Task: estimate the r2SCAN meta-GGA result for YNi8Si3 (C2/c).
Answer: unit cell volume (48 atoms) 575.5 Å³